First-principles data

When the potassium titanium fluoride K<sub>2</sub>TiF<sub>5</sub> in No. 62 is calculated with r2SCAN+U, the m<sub>h</sub>* along b is 4.5 m_e. We ran r2SCAN+U on TlNiAsO<sub>4</sub> in No. 148 and found that its effective hole mass parallel to the ab plane is 5.9 m_e and its hole mass parallel to the c-axis is 4.3 m_e. We ran r2SCAN meta-GGA on TlAc(BO3)2 in C2/c and found that its m<sub>h</sub>* along b is 1.9 m_e, its hole eff. mass (3° from bc-plane normal) is 2.3 m_e and its hole band mass in a direction inclined at 3° to [001] is 18 m_e. We ran r2SCAN+rVV10 on KEuPSe<sub>4</sub> in No. 62 and found that its m<sub>h</sub>* along b is 31 m_e.